Computed values

1. Sc2Ir3Si4 (Cmce): r²SCAN energy above hull 45 meV/atom, cohesive energy 6.33 eV/atom, states at Fermi level 0.38 per eV per atom, unenhanced Sommerfeld coefficient 8.10 mJ/(mol K²), density 9.48 g/cm³, formation energy with spin-orbit coupling -0.973 eV/atom
2. orthorhombic Y3Ni3Zn (No. 63): r²SCAN energy above hull 5 meV/atom, cohesive energy 4.38 eV/atom, states at Fermi level 0.59 per eV per atom, unenhanced Sommerfeld coefficient 9.66 mJ/(mol K²), density 6.41 g/cm³
3. orthorhombic Ti3Ni4Ge2Si2 (No. 71): r²SCAN energy above hull 12 meV/atom, cohesive energy 5.25 eV/atom, states at Fermi level 0.15 per eV per atom, unenhanced Sommerfeld coefficient 3.8 mJ/(mol K²), density 6.64 g/cm³
4. rhombohedral Ca2LaAg2Ge2 (No. 166): r²SCAN energy above hull 105 meV/atom, cohesive energy 3.63 eV/atom, states at Fermi level 0.27 per eV per atom, unenhanced Sommerfeld coefficient 4.55 mJ/(mol K²), density 5.63 g/cm³